compound  symmetry  system  functional  remark  result  expt.
CZTS  I-4, #82  -  r2SCAN meta-GGA  -  cV(298 K) 0.414 J g⁻¹ K⁻¹  -
Ni₁₉Ge₁₂(001)  C2, #5  3 Ni termination above Ni₂Ge₃, 3 Ni, Ni₂Ge₃, 3 Ni and Ni₂Ge₃  r2SCAN meta-GGA  -  electron work function 4.36 eV  -
Mn₃Ir  P4/mmm, #123  -  r2SCAN meta-GGA  -  ρλ along the worst axis 20.5 ×10⁻¹⁶ Ω m²; degree of spin polarization of the current -28 %  -
BaThCuZnSi₂  P2₁/m, #11  -  r2SCAN meta-GGA  -  bulk elastic modulus 71 GPa  -
CdSbS₂Br  C2/m, #12  -  r²SCAN + spin-orbit coupling  -  intrinsic S at 900 K -600 μV K⁻¹  -
stannite Cu₂CdSnTe₄  -  -0.8% [001] uniaxial strain  MACE-MPA-0 (machine-learned potential)  -  lowest optical-branch frequency at the BZ center (negative for an imaginary mode) 43.95 cm^-1  -
MgRuRh₆  P4/mmm, #123  -  r2SCAN meta-GGA  -  ⟨V_Bader⟩(Mg) 4.9 Å^3; ⟨V_Bader⟩(Ru) 13.3 Å^3; ⟨V_Bader⟩(Rh) 15.5 Å^3  -
orthorhombic Sr₂ScGaO₅  -  Eu at the Sr position  HSE06 hybrid DFT  -  E(+1/0) - E_VBM 2.60 eV; donor ionization energy (+1/0) 1.90 eV  -
SrBiS₂F  P4/nmm, #129  Cl at the S position, multiplicity 2, Wyckoff letter c, fractional position 0.25, 0.25, 0.81  r²SCAN+rVV10 with HSE06 band edges  further charges may be stable; By its imaginary polar vibration the perfect crystal would distort at 0 K, and these numbers are for the undistorted form  E(+1/0) - E_VBM 1.22 eV; donor ionization energy (+1/0) 0.00 eV  -
NbV4Fe5  P4/mmm  -  r2SCAN meta-GGA  -  average Nb Bader charge 0.68 e; average V Bader charge 0.80 e; average Fe Bader charge -0.78 e  -
CaHgI₄  P2/m, #10  -  HSE06 hybrid DFT  -  calculated single-layer band gap 2.23 eV  -
Na2LiAu3  P63/mmc  -  r2SCAN meta-GGA  -  Au 5d orbital occupancy per atom 9.8; Au 5d-band center vs. EF (occupied states) -4.60 eV  -
rock-salt zirconium nitride  Fm-3m, #225  -  r2SCAN meta-GGA  -  mean on-site force constant Φii of Zr 207 N/m; mean on-site force constant Φii of N 185 N/m  -
V₈N  P4₂/mnm, #136  at 600 kelvin  r2SCAN meta-GGA  metallic, and in good metals electrons carry most of the heat; the lattice part leaves out scattering by electrons, so may be too high  a-axis phonon thermal conductivity κph 14 W/m·K; κL,b 14 W/m·K; c-axis phonon thermal conductivity kph 29 W/m·K  -
C₆H₈AgIN₂  P-1, #2  electron transport  HSE06 + spin-orbit coupling  -  thermopower S with 1e+18 carriers/cm³ at 600 K -677 μV K⁻¹; thermopower S with 1e+19 carriers/cm³ at 600 K -478 μV K⁻¹; thermopower S with 1e+20 carriers/cm³ at 600 K -281 μV K⁻¹; thermopower S with 1e+21 carriers/cm³ at 600 K -94 μV K⁻¹  -
LiAgPa₂S₆  R3, #146  -  r²SCAN shifted to the HSE06 gap  -  real part of the refractive index at 589 nm with the electric field perpendicular to c 3.63; real part of the refractive index for E ∥ c at 589 nm 3.79  -
CaGa2Se2S2  Cccm  at 300 K  r2SCAN meta-GGA  -  median mean free path of heat-carrying phonons 6.6 nm; median group velocity of heat-carrying phonons 2.2 km s⁻¹; median lifetime of heat-carrying phonons 3.0 ps  -
sudovikovite (platinum diselenide)  -  -  HSE06 + spin-orbit coupling  -  thermopower of the undoped material at room temperature assuming DOS-proportional scattering -13 μV K⁻¹; thermopower of the undoped material at 600 K assuming DOS-proportional scattering 16 μV K⁻¹; thermopower of the undoped material at 900 K assuming DOS-proportional scattering 34 μV K⁻¹  -
rock-salt magnesium sulfide  -  geometry: r2SCAN  RPA  -  cohesive energy per atom 3.81 eV atom⁻¹  cohesive energy = 185 kcal/mol (six-coordinate structure)
LiClO4·3H2O  P63mc  -  r²SCAN+rVV10  without LO-TO splitting  top zone-centre optical mode 3724 cm^-1  -
dolomite-type barium titanium borate  R-3, #148  -  r2SCAN meta-GGA  -  crystallographic density Dx 4.18 g cm⁻³; decomposition energy (negative if stable) -8 meV per atom; atomization energy per atom 6.67 eV atom⁻¹  -
RbPaSe₂Cl  P2₁/m, #11  -  r²SCAN+rVV10 shifted to the HSE06 gap  -  calculated absorption onset relative to the band gap 0.07 eV; photon energy at which the direct absorption coefficient reaches 10 μm⁻¹ 4.55 eV; optical absorption coefficient for vertical transitions at a wavelength of 589 nm 0.00 per μm; theoretical maximum power conversion efficiency of a 0.5 μm thick solar cell from direct absorption 11.6 %  -
Ag₃Mg₂RuO₆  C2/m, #12  -  r²SCAN + spin-orbit coupling  -  magnetocrystalline anisotropy constant 0.77 MJ/m³; magnetic anisotropy energy (MAE) 0.67 meV per magnetic atom  -
K₂PbBr₄  C2/m, #12  -  DFT (PBEsol)  -  formation enthalpy -1.50 eV atom⁻¹  -